[r2SCAN meta-GGA] Al2Ge2O7 (C2/c): electron Fröhlich parameter αe = 1.73, Eb (electron polaron) = 140 meV, electron-polaron mass m_pol = 0.56 mₑ, valence-band Fröhlich constant = 6.49, average longitudinal optical (LO) phonon energy = 79 meV
[r2SCAN+rVV10 and r2SCAN] ScPSe2S2 (P-1): electron Fröhlich parameter αe = 1.16, Eb (electron polaron) = 40 meV, average longitudinal optical (LO) phonon energy = 34 meV
[r2SCAN meta-GGA] CaHfS3 (Pnma): electron Fröhlich parameter αe = 1.42, Eb (electron polaron) = 53 meV, electron-polaron mass m_pol = 0.62 mₑ, valence-band Fröhlich constant = 1.42, binding energy of the hole polaron = 54 meV, polaronic hole mass = 0.58 mₑ
[r2SCAN+rVV10 and r2SCAN] PtS2 (R-3m): electron Fröhlich parameter αe = 0.089, Eb (electron polaron) = 3.6 meV, electron-polaron mass m_pol = 0.42 mₑ, valence-band Fröhlich constant = 0.158, binding energy of the hole polaron = 6.5 meV, polaronic hole mass = 1.2 mₑ
[r2SCAN meta-GGA] Ca3N2 (R-3c): electron Fröhlich parameter αe = 0.835, Eb (electron polaron) = 52 meV, electron-polaron mass m_pol = 0.34 mₑ, valence-band Fröhlich constant = 2.53, binding energy of the hole polaron = 159 meV, polaronic hole mass = 4.8 mₑ
[r2SCAN meta-GGA] BaLa2WO7 (P21/c): electron Fröhlich parameter αe = 5.42, Eb (electron polaron) = 357 meV, average longitudinal optical (LO) phonon energy = 61 meV
[r2SCAN meta-GGA] Rb2BiWO4(PO4) (Ibca): electron Fröhlich parameter αe = 8.09, average longitudinal optical (LO) phonon energy = 40 meV
[r2SCAN+rVV10 and r2SCAN] La2SeS2 (Immm): electron Fröhlich parameter αe = 2.06, Eb (electron polaron) = 69 meV, electron-polaron mass m_pol = 1.1 mₑ, valence-band Fröhlich constant = 2.39, binding energy of the hole polaron = 79 meV, average longitudinal optical (LO) phonon energy = 33 meV
[r2SCAN meta-GGA] Sr2InF7 (P21/c): electron Fröhlich parameter αe = 4.20, Eb (electron polaron) = 201 meV, electron-polaron mass m_pol = 1.7 mₑ, average longitudinal optical (LO) phonon energy = 45 meV
[r2SCAN meta-GGA] NaNdO2 (I41/amd): electron Fröhlich parameter αe = 2.18, Eb (electron polaron) = 132 meV, electron-polaron mass m_pol = 0.63 mₑ, valence-band Fröhlich constant = 5.10, binding energy of the hole polaron = 312 meV, average longitudinal optical (LO) phonon energy = 58 meV
[r2SCAN+rVV10 and r2SCAN] vacancy-ordered double perovskite Rb2ZrCl6 (Fm-3m): electron Fröhlich parameter αe = 7.96, valence-band Fröhlich constant = 7.27, average longitudinal optical (LO) phonon energy = 22 meV
[r2SCAN meta-GGA] ordered Mg2Ge0.5Si0.5 (P4/mmm): electron Fröhlich parameter αe = 0.252, Eb (electron polaron) = 9.7 meV, electron-polaron mass m_pol = 0.26 mₑ, valence-band Fröhlich constant = 0.343, binding energy of the hole polaron = 13 meV
[r2SCAN meta-GGA] Ca5P8 (C2/m): electron Fröhlich parameter αe = 0.883, Eb (electron polaron) = 30 meV, electron-polaron mass m_pol = 0.60 mₑ, valence-band Fröhlich constant = 0.988, binding energy of the hole polaron = 34 meV, polaronic hole mass = 0.82 mₑ
[r2SCAN meta-GGA] MgGaON (Pca21): electron Fröhlich parameter αe = 0.774, Eb (electron polaron) = 69 meV, electron-polaron mass m_pol = 0.30 mₑ, valence-band Fröhlich constant = 2.52, binding energy of the hole polaron = 228 meV, average longitudinal optical (LO) phonon energy = 88 meV
[r2SCAN+rVV10 and r2SCAN] rock-salt KBr: electron Fröhlich parameter αe = 2.88, Eb (electron polaron) = 63 meV, electron-polaron mass m_pol = 0.68 mₑ, valence-band Fröhlich constant = 6.77, average longitudinal optical (LO) phonon energy = 21 meV
[r2SCAN meta-GGA] Ca3SeS2 (P-3m1): electron Fröhlich parameter αe = 1.50, Eb (electron polaron) = 61 meV, electron-polaron mass m_pol = 0.57 mₑ, valence-band Fröhlich constant = 1.87, binding energy of the hole polaron = 76 meV, polaronic hole mass = 1.1 mₑ
[r2SCAN meta-GGA] calcium titanate-type MgAl2O4: electron Fröhlich parameter αe = 1.95, Eb (electron polaron) = 182 meV, electron-polaron mass m_pol = 0.56 mₑ, valence-band Fröhlich constant = 5.09, binding energy of the hole polaron = 493 meV, average longitudinal optical (LO) phonon energy = 91 meV
[r2SCAN meta-GGA] K2Pb(OH)6 (R-3): electron Fröhlich parameter αe = 2.73, Eb (electron polaron) = 126 meV, electron-polaron mass m_pol = 0.87 mₑ, valence-band Fröhlich constant = 8.25, average longitudinal optical (LO) phonon energy = 44 meV
[r2SCAN meta-GGA] Na5Pr4Si4O16F (I-4): electron Fröhlich parameter αe = 3.15, Eb (electron polaron) = 167 meV, electron-polaron mass m_pol = 1.0 mₑ, valence-band Fröhlich constant = 15.4, average longitudinal optical (LO) phonon energy = 51 meV
[r2SCAN+rVV10 and r2SCAN] ordered InSe0.25S0.75 (Pmn21): electron Fröhlich parameter αe = 1.15, Eb (electron polaron) = 28 meV, electron-polaron mass m_pol = 0.55 mₑ, average longitudinal optical (LO) phonon energy = 23 meV
[r2SCAN+rVV10 and r2SCAN] GaBr2 (Pnna): electron Fröhlich parameter αe = 5.10, Eb (electron polaron) = 73 meV, electron-polaron mass m_pol = 2.7 mₑ, average longitudinal optical (LO) phonon energy = 13 meV
[r2SCAN meta-GGA] IrPTe (Pbca): electron Fröhlich parameter αe = 0.162, Eb (electron polaron) = 5.8 meV, electron-polaron mass m_pol = 0.48 mₑ, average longitudinal optical (LO) phonon energy = 35 meV
[r2SCAN+rVV10 and r2SCAN] orthorhombic CaCl2 (Pnnm): electron Fröhlich parameter αe = 4.41, Eb (electron polaron) = 148 meV, electron-polaron mass m_pol = 2.8 mₑ, average longitudinal optical (LO) phonon energy = 32 meV
[r2SCAN meta-GGA] SrCu2O2 (I41/amd): electron Fröhlich parameter αe = 1.37, Eb (electron polaron) = 43 meV, electron-polaron mass m_pol = 0.47 mₑ, valence-band Fröhlich constant = 2.62, binding energy of the hole polaron = 85 meV
[r2SCAN+rVV10 and r2SCAN] ZnGeF4 (P-1): electron Fröhlich parameter αe = 4.37, Eb (electron polaron) = 192 meV, electron-polaron mass m_pol = 2.4 mₑ, valence-band Fröhlich constant = 8.90, average longitudinal optical (LO) phonon energy = 41 meV
[r2SCAN meta-GGA] YBiO4 (P2/c): electron Fröhlich parameter αe = 1.49, Eb (electron polaron) = 77 meV, electron-polaron mass m_pol = 0.53 mₑ, valence-band Fröhlich constant = 4.04, binding energy of the hole polaron = 219 meV, polaronic hole mass = 9.2 mₑ
[r2SCAN meta-GGA] Mg2Pt3O8 (R-3m): electron Fröhlich parameter αe = 1.20, Eb (electron polaron) = 76 meV, electron-polaron mass m_pol = 1.1 mₑ, valence-band Fröhlich constant = 1.94, binding energy of the hole polaron = 125 meV, polaronic hole mass = 3.4 mₑ
[r2SCAN meta-GGA] Bi3O4Cl (C2/c): electron Fröhlich parameter αe = 1.99, Eb (electron polaron) = 75 meV, electron-polaron mass m_pol = 0.54 mₑ, valence-band Fröhlich constant = 8.45, average longitudinal optical (LO) phonon energy = 37 meV
[r2SCAN meta-GGA] K3Ge(OH)S3·H2O (P-1): electron Fröhlich parameter αe = 3.62, Eb (electron polaron) = 89 meV, electron-polaron mass m_pol = 1.0 mₑ, valence-band Fröhlich constant = 13.8, average longitudinal optical (LO) phonon energy = 23 meV
[r2SCAN meta-GGA] Al2SnO(BO3)2 (R32): electron Fröhlich parameter αe = 6.88, valence-band Fröhlich constant = 10.7, average longitudinal optical (LO) phonon energy = 43 meV
[r2SCAN+rVV10 and r2SCAN] La4N2Te2S (C2/m): electron Fröhlich parameter αe = 1.57, Eb (electron polaron) = 57 meV, electron-polaron mass m_pol = 1.0 mₑ, valence-band Fröhlich constant = 1.48, binding energy of the hole polaron = 52 meV, polaronic hole mass = 0.86 mₑ
[r2SCAN meta-GGA] Ca4Al6O12S (I-43m): electron Fröhlich parameter αe = 2.79, Eb (electron polaron) = 143 meV, electron-polaron mass m_pol = 0.79 mₑ, valence-band Fröhlich constant = 24.1, average longitudinal optical (LO) phonon energy = 49 meV